Calculated properties

According to HSE, the N<sub>O</sub>-V<sub>Ga</sub> associate in InGaZnO<sub>4</sub> [P2/m] (an ordered alloy) (remark: the host may rearrange around N_O–v_Ga(+4); N_O–v_Ga(+4) may not be converged; N_O(+4) may not be converged; the host may rearrange around v_Ga(0); v_Ga can rearrange into a lower defect) has an E<sub>bind</sub> (positive = bound) for (N<sub>O</sub>–V<sub>Ga</sub>)<sup>4+</sup> formed from N<sub>O</sub><sup>4+</sup> + V<sub>Ga</sub><sup>0</sup> of 5.78 eV.
According to HSE, the Si<sub>Al</sub>-V<sub>Al</sub> associate in theta-Al<sub>2</sub>O<sub>3</sub> (remark: v_Al(-3) may not be converged) has an E<sub>bind</sub> (positive = bound) for (Si<sub>Al</sub>–V<sub>Al</sub>)<sup>2-</sup> formed from Si<sub>Al</sub><sup>1+</sup> + V<sub>Al</sub><sup>3-</sup> of 1.48 eV.
At the PBE0 level, C on O's site next to S on O's site in monoclinic HfO2 [P21/c] (remark: C_O–S_O(+6) may not be converged; the host may rearrange around C_O(+6); C_O(+6) may not be converged; a level of C_O–S_O may be missing) shows an E<sub>bind</sub> (positive = bound) for (C<sub>O</sub>–S<sub>O</sub>)<sup>6+</sup> formed from C<sub>O</sub><sup>6+</sup> + S<sub>O</sub><sup>0</sup> of 1.70 eV.
At the r²SCAN level, the In<sub>Ga</sub>-V<sub>O</sub> associate in β-Ga<sub>2</sub>O<sub>3</sub> [C2/m] shows an E<sub>bind</sub> (positive = bound) for (In<sub>Ga</sub>–V<sub>O</sub>)<sup>2+</sup> formed from In<sub>Ga</sub><sup>0</sup> + V<sub>O</sub><sup>2+</sup> of -0.03 eV and an E<sub>bind</sub> (positive = bound) for (In<sub>Ga</sub>–V<sub>O</sub>)<sup>0</sup> formed from In<sub>Ga</sub><sup>0</sup> + V<sub>O</sub><sup>0</sup> of 0.26 eV.
At the PBE0 level, the N<sub>O</sub>-F<sub>i</sub> associate in m-ZrO<sub>2</sub> (remark: N_O–F_i(+4) can rearrange into a lower defect; the host may rearrange around N_O–F_i(+4); N_O–F_i can rearrange into a lower defect; the host may rearrange around F_i(0); F_i can rearrange into a lower defect) shows an E<sub>bind</sub> (positive = bound) for (N<sub>O</sub>–F<sub>i</sub>)<sup>4+</sup> formed from N<sub>O</sub><sup>4+</sup> + F<sub>i</sub><sup>0</sup> of 1.88 eV.
According to PBE0, the N<sub>O</sub>-V<sub>O</sub> associate in A-type La<sub>2</sub>O<sub>3</sub> (remark: N_O–v_O(+7) has rearranged away from the named sites; N_O–v_O(+7) may not be converged; the host may rearrange around N_O(+5); N_O(+5) may not be converged; a level of N_O–v_O may be missing) has an E<sub>bind</sub> (positive = bound) for (N<sub>O</sub>–V<sub>O</sub>)<sup>7+</sup> formed from N<sub>O</sub><sup>5+</sup> + V<sub>O</sub><sup>2+</sup> of -0.87 eV.
According to PBE0, the V<sub>O</sub>-H<sub>i</sub> associate in quartz (SiO<sub>2</sub>) [P3<sub>2</sub>21] (remark: v_O–H_i(+3) is lower with its parts further apart; v_O–H_i(+3) may not be converged) has an E<sub>bind</sub> (positive = bound) for (V<sub>O</sub>–H<sub>i</sub>)<sup>3+</sup> formed from V<sub>O</sub><sup>2+</sup> + H<sub>i</sub><sup>1+</sup> of -1.66 eV.
At the HSE level, the N<sub>O</sub>-H<sub>i</sub> associate in hexagonal GeO<sub>2</sub> shows an E<sub>bind</sub> (positive = bound) for Fermi energy at mid-gap of 2.04 eV and an E<sub>bind</sub> (positive = bound) for neutral defects of 4.46 eV.
At the r²SCAN level, the Al<sub>Zn</sub>-H<sub>i</sub> associate in ZnTe shows an E<sub>bind</sub> (positive = bound) for (Al<sub>Zn</sub>–H<sub>i</sub>)<sup>2+</sup> formed from Al<sub>Zn</sub><sup>1+</sup> + H<sub>i</sub><sup>1+</sup> of -0.42 eV and an E<sub>bind</sub> (positive = bound) for (Al<sub>Zn</sub>–H<sub>i</sub>)<sup>0</sup> formed from Al<sub>Zn</sub><sup>1+</sup> + H<sub>i</sub><sup>1-</sup> of 0.92 eV.
According to HSE, the Mg<sub>In</sub>-N<sub>O</sub> associate in bixbyite In<sub>2</sub>O<sub>3</sub> (remark: the host may rearrange around Mg_In–N_O(+4)) has an E<sub>bind</sub> (positive = bound) for (Mg<sub>In</sub>–N<sub>O</sub>)<sup>4+</sup> formed from Mg<sub>In</sub><sup>0</sup> + N<sub>O</sub><sup>4+</sup> of 2.42 eV.
According to HSE, the Nb<sub>W</sub>-H<sub>i</sub> associate in 2H-WS<sub>2</sub> has an E<sub>bind</sub> (positive = bound) for (Nb<sub>W</sub>–H<sub>i</sub>)<sup>0</sup> formed from Nb<sub>W</sub><sup>1-</sup> + H<sub>i</sub><sup>1+</sup> of 0.80 eV.
At the HSE level, As on N's site next to a vacancy of Ga in wurtzite GaN [P63mc] (remark: As_N–v_Ga(0) can rearrange into a lower defect; As_N–v_Ga can rearrange into a lower defect) shows an E<sub>bind</sub> (positive = bound) for Fermi energy at the valence band edge of 2.89 eV, an E<sub>bind</sub> (positive = bound) for Fermi energy at mid-gap of 3.83 eV and an E<sub>bind</sub> (positive = bound) for neutral defects of 4.01 eV.
According to r²SCAN, Si on Hf's site next to Sr on Hf's site in HfZrO4 [Pc] (an ordered alloy) (remark: the host may rearrange around Si_Hf–Sr_Hf(0)) has an E<sub>bind</sub> (positive = bound) for (Si<sub>Hf</sub>–Sr<sub>Hf</sub>)<sup>0</sup> formed from Si<sub>Hf</sub><sup>0</sup> + Sr<sub>Hf</sub><sup>0</sup> of 1.72 eV.
According to HSE, the Te<sub>As</sub>-V<sub>As</sub> associate in GaAs (remark: the host may rearrange around Te_As–v_As(0); Te_As–v_As can rearrange into a lower defect; v_As can rearrange into a lower defect) has an E<sub>bind</sub> (positive = bound) for Fermi energy at mid-gap of 0.43 eV, an E<sub>bind</sub> (positive = bound) for Fermi energy at the conduction band edge of 0.63 eV and an E<sub>bind</sub> (positive = bound) for neutral defects of 1.37 eV.
According to PBE0, the B<sub>Si</sub>-C<sub>N</sub> associate in sinoite (Si<sub>2</sub>N<sub>2</sub>O) (remark: B_Si–C_N(+2) has rearranged away from the named sites; the host may rearrange around B_Si–C_N(+2); B_Si–C_N can rearrange into a lower defect) has an E<sub>bind</sub> (positive = bound) for (B<sub>Si</sub>–C<sub>N</sub>)<sup>2+</sup> formed from B<sub>Si</sub><sup>1+</sup> + C<sub>N</sub><sup>1+</sup> of 2.40 eV.
At the HSE level, the N<sub>O</sub>-Sc<sub>Mg</sub> associate in MgO (remark: N_O(+4) may not be converged) shows an E<sub>bind</sub> (positive = bound) for Fermi energy at the valence band edge of -1.38 eV.